DFT results

Calculations on amorphous Ta37Hf35Ge22W6 oxide with r²SCAN+rVV10 (remark: a learned potential made the glass; this method failed its lab check; its conductivities tend to be low) yield a kAF (T = 300 K) of 0.635 W m⁻¹ K⁻¹ and a thermal diffusivity (300 K) of 0.288 mm²/s.
With r²SCAN+rVV10, we obtain for non-crystalline Bi0.39Al0.21W0.1Te0.3O1.8 (remark: a learned potential made the glass; this method failed its lab check; its conductivities tend to be low) a kAF (T = 300 K) of 0.470 W m⁻¹ K⁻¹ and a thermal diffusivity (300 K) of 0.230 mm²/s.
Calculations on non-crystalline Al0.63Mg0.21Zr0.16O1.475 with r²SCAN+rVV10 (remark: a learned potential made the glass; this method failed its lab check; its conductivities tend to be low) yield a kAF (T = 300 K) of 1.33 W m⁻¹ K⁻¹ and a thermal diffusivity (300 K) of 0.517 mm²/s.
With r²SCAN+rVV10, we obtain for non-crystalline La0.5Pb0.5O1.25 (remark: a learned potential made the glass; the cells have voids; this method failed its lab check; its conductivities tend to be low) a kAF (T = 300 K) of 0.459 W m⁻¹ K⁻¹ and a thermal diffusivity (300 K) of 0.253 mm²/s.
With r²SCAN+rVV10, we obtain for non-crystalline Ta0.57Ga0.31Hf0.12O2.13 (remark: a learned potential made the glass; this method failed its lab check; its conductivities tend to be low) a kAF (T = 300 K) of 0.685 W m⁻¹ K⁻¹ and a thermal diffusivity (300 K) of 0.297 mm²/s.
Calculations on non-crystalline Ge0.25Sb0.35Se0.4 with r²SCAN+rVV10 (remark: a learned potential made the glass; this method failed its lab check; its conductivities tend to be low) yield a kAF (T = 300 K) of 0.163 W m⁻¹ K⁻¹ and a thermal diffusivity (300 K) of 0.120 mm²/s.
Calculations on non-crystalline Ta0.65Al0.27Hf0.08O2.19 with r²SCAN+rVV10 (remark: a learned potential made the glass; this method failed its lab check; its conductivities tend to be low) yield a kAF (T = 300 K) of 0.681 W m⁻¹ K⁻¹ and a thermal diffusivity (300 K) of 0.307 mm²/s.
With r²SCAN+rVV10, we obtain for amorphous Ge21P6Se65S8 (remark: a learned potential made the glass; this method failed its lab check; its conductivities tend to be low) a kAF (T = 300 K) of 0.134 W m⁻¹ K⁻¹ and a thermal diffusivity (300 K) of 0.104 mm²/s.
Calculations on amorphous H32N31B22Si15 at 2.492 g/cm³ with r²SCAN+rVV10 (remark: a learned potential made the glass; this method failed its lab check; its conductivities tend to be low) yield a kAF (T = 300 K) of 1.12 W m⁻¹ K⁻¹ and a thermal diffusivity (300 K) of 0.509 mm²/s.
Calculations on amorphous Al70Si30 oxynitride with 50% N with r²SCAN+rVV10 (remark: a learned potential made the glass; this method failed its lab check; its conductivities tend to be low) yield a kAF (T = 300 K) of 1.41 W m⁻¹ K⁻¹ and a thermal diffusivity (300 K) of 0.617 mm²/s.
Calculations on amorphous Si74N17H9 at 2.413 g/cm³ with r²SCAN+rVV10 (remark: a learned potential made the glass; this method failed its lab check; its conductivities tend to be low) yield a kAF (T = 300 K) of 0.720 W m⁻¹ K⁻¹ and a thermal diffusivity (300 K) of 0.398 mm²/s.
Calculations on amorphous In61Si21Ga11W7 oxide with r²SCAN+rVV10 (remark: a learned potential made the glass; this method failed its lab check; its conductivities tend to be low) yield a kAF (T = 300 K) of 0.677 W m⁻¹ K⁻¹ and a thermal diffusivity (300 K) of 0.284 mm²/s.